formula, symmetry, system, experimental value, theory, remark, result
Y11Co4Ga9, "Cmmm, #65", -, -, r2SCAN, -, "Y 4d orbital occupancy per atom 2.2; yttrium 4d band centre (filled states only, Fermi level at zero) -2.01 eV; Co 3d orbital occupancy per atom 7.9; cobalt 3d band centre (filled states only, Fermi level at zero) -1.62 eV; Ga 4s orbital occupancy per atom 1.2; gallium 4s band centre (filled states only, Fermi level at zero) -6.39 eV"
KIrIn3, "Pm-3m, #221", 193Ir Mössbauer spectrum, -, r2SCAN, -, isomer shift (IS) at the Ir site relative to Ir metal -0.34 mm/s; Ir Mössbauer ΔEQ 0.00 mm/s
Mg3ZrPd12, P4/mmm, -, -, r2SCAN, -, mean Mg Bader volume 5.4 Å3; mean Zr Bader volume 12.2 Å3; mean Pd Bader volume 18.2 Å3
monoclinic zirconium dioxide, "P21/c, #14", Ba_Zr defect, -, HSE06, the host may rearrange around Ba_Zr(+1); a lower state of Ba_Zr(+1) may be missing; the host may rearrange around Ba_Zr(0), transition level ε(+/0) measured from the VBM 0.70 eV; transition level ε(+/0) measured down from the CBM 4.51 eV
Dy2O3, P-3m1, -, -, r2SCAN shifted to the HSE06 gap, 4f levels left out, threshold energy for direct absorption of 1 per micrometer 6.00 eV; calculated absorption onset relative to the band gap 0.25 eV; threshold energy for direct absorption of 10 per micrometer 6.27 eV; direct-transition absorption coefficient α(589 nm) 0.00 per μm; ideal solar cell efficiency for a 0.5 μm thick absorber with direct absorption only 0.0 %
Zr3Rh2PdZn3, "P-62m, #189", -, -, r2SCAN, -, optical reflectivity R at 450 nm 52 %; optical reflectivity R at 550 nm 54 %; optical reflectivity R at 633 nm 52 %; optical reflectivity R at 650 nm 53 %
TiAgSi2, "P4/nmm, #129", -, -, r2SCAN, -, atomic volume 15.2 Å^3/atom
zinc(II) oxide (ZnO), "P42/mnm, #136", uniaxial [001] strain of +1.6%, "unstrained ZnO (adamantine, P63mc): band gap 3.3 eV (300 K)", evGW0@r2SCAN, -, "calculated direct gap Eg,dir 2.774 eV"
InGa3Sb4, P-43m, holes, -, r2SCAN + spin-orbit coupling, "The undoped crystal's own electrons and holes change the coefficient by 10 μV/K or more up to 10¹⁹ per cm³ at 300 K, up to 10¹⁹ at 600 K and up to 10¹⁹ at 900 K, and the second set's often at heavier doping and lower temperature too. Those values, of which some even have their sign reversed, hang on the gap, and on giving electrons and holes the same relaxation time. r2SCAN can close a real gap", max. power factor/τ (T = 300 K) 3.8 ×10¹⁰ W/(m K² s); max. power factor/τ (T = 600 K) 14 ×10¹⁰ W/(m K² s); max. power factor/τ (T = 900 K) 31 ×10¹⁰ W/(m K² s)
La3Si2O8F, C2/c, at 300 K, -, r2SCAN, -, a-axis κph within one 100 nm crystallite 1.7 W/(m K); grain-interior phonon thermal conductivity parallel to b at 100 nm grain size 1.7 W/(m K); c-axis κph within one 100 nm crystallite 2.0 W/(m K)
Sr2CrF6, "P42/mnm, #136", -, -, HSE06, -, size of the largest magnetic moment inside any chromium atomic sphere 3.19 μB
Rb2Ga2Sb2O7, "P-3m1, #164", -, -, r2SCAN, -, conduction-band density-of-states effective mass 1.4 m0; effective density of states in the conduction band at 300 K 4e+19 cm^-3; energy separation to the next conduction band 1.06 eV; effective mass of holes 4.9 m0; mh* (DOS) 8.4 m0; valence-band effective DOS at 300 K 6.1e+20 cm^-3
YNbFe2, "P4/mmm, #123", -, -, r2SCAN, -, yttrium 4d density of states at the Fermi energy per eV per yttrium atom 0.77; niobium 4d density of states at the Fermi energy per eV per niobium atom 0.59; iron 3d density of states at the Fermi energy per eV per iron atom 0.75
NiRhSe6, "P-1, #2", -, -, r2SCAN, -, band-gap shift per unit pressure -111 meV/GPa; calculated volumetric deformation potential of the energy gap 2.53 eV; volume scaling exponent of the magnetic moment 0.91; K 22.7 GPa
Pd6B (1 3 -3), "C2/c, #15", -, -, r2SCAN, -, surface formation energy 1.64 J m-2
GeSi5C6, "R3, #146", -, -, RPA@r2SCAN, -, formation enthalpy -0.23 eV/atom